{"compound": "In4Sn3O12", "space_group": "P-1", "method": "a search for hops corrected in HSE06 (with a learned potential, which alone relaxed some or all structures)", "remark": "here with no correction for the supercell's size", "E_m(V_O) along the lowest-barrier path (HSE06) [eV]": 0.74}